| Crystal | Space group | Method | Remark | Result |
|---|---|---|---|---|
| La2ZnSb4 | P-4m2 | GGA-PBEsol | - | conventional cell volume 192.6 Å³; number of atoms in the cell 7; volume per atom 27.52 Å³ |
| TaNb2CN2 | Imm2 | r2SCAN meta-GGA | - | conventional cell volume 131.6 Å³; number of formula units Z 2 |
| CsRh4ZnGaAs2 | P4/mmm | r2SCAN meta-GGA | - | conventional cell volume 174.4 Å³; number of formula units Z 1 |
| Sn3ZnS2Se2 | I4/mmm | PET-MAD-S 1.6 (machine-learned potential) | - | conventional cell volume 384.2 Å³; number of atoms in the cell 16 |
| seligmannite (PbCuAsS3) | - | GGA-PBEsol | - | conventional cell volume 525.8 Å³; number of formula units Z 4 |
| Cu3ZnTi24Se48I | Pm | r²SCAN+rVV10 | - | conventional cell volume 1854 Å³; number of atoms in the cell 77; volume per atom 24.08 Å³ |
| CaLaAuZn | F-43m | r2SCAN meta-GGA | - | conventional cell volume (16 atoms) 403.6 Å³ |
| Co7Ni6 | R-3m | r2SCAN meta-GGA | - | conventional cell volume (hexagonal axes, Z = 3) 432.9 Å³ |
| Ba2LaAl2As4 | C2/m | r²SCAN+rVV10 | - | conventional cell volume 495.5 Å³; number of atoms in the cell 18 |
| VAgCd2 | P4/mmm | TM | - | conventional cell volume (4 atoms) 72.35 Å³ |
| NaCa2Rh2H9 | P-3m1 | GGA-PBEsol | - | conventional cell volume (14 atoms) 135.0 Å³; volume per atom 9.640 Å³ |
| bcc antimony | - | PBE+SOC | - | conventional cell volume (2 atoms) 55.82 Å³; volume per atom 27.91 Å³ |
| Sn3Se2I2 | C2/m | PET-OMAD-S (machine-learned potential) | doubtful: it relaxed to a cell whose proportions differ from the given one's by over 8% | conventional cell volume (14 atoms) 465.0 Å³; volume per atom 33.21 Å³ |
| K2WBr3I3 | R3m | GGA-PBEsol | - | conventional cell volume (hexagonal axes, Z = 3) 925.5 Å³; volume per atom 34.28 Å³ |
| CsCl-type CoSi | Pm-3m | HSE12s | - | conventional cell volume 20.98 Å³; number of atoms in the cell 2 |
| Bi3Se4 | R-3m | r²SCAN+D4 | - | conventional cell volume (hexagonal axes) 616.6 Å³; number of formula units Z 3 |
| Zn3InAlN4 | I-4m2 | r2SCAN meta-GGA | - | conventional cell volume 250.9 Å³; number of formula units Z 2 |
| wurtzite aluminum nitride | - | r²SCAN+D3(BJ) | - | conventional cell volume (4 atoms) 41.22 Å³ |
| Nb2CoB2 | Immm | r2SCAN meta-GGA | - | conventional cell volume (10 atoms) 110.7 Å³ |
| Ca2InTaO6 | I4/m | r2SCAN meta-GGA | - | conventional cell volume (Z = 2) 255.5 Å³ |
| Rh2PtCu3 | Pm | r2SCAN meta-GGA | - | conventional cell volume 78.00 Å³; number of atoms in the cell 6; volume per atom 13.00 Å³ |
| α-germanium | - | MACE-MPA-0 (machine-learned potential) | - | conventional cell volume (8 atoms) 187.1 Å³ |
| indium(III) hydroxide | Cc | r2SCAN meta-GGA | - | conventional cell volume (Z = 4) 244.7 Å³ |
| Ag3SBr | Pm-3m | r²SCAN+rVV10 | - | conventional cell volume 113.2 Å³; number of atoms in the cell 5 |